Calculated properties

## RbI2 [#2]
an optimally tuned hybrid with spin-orbit coupling results
calculated Eg: 2.2 eV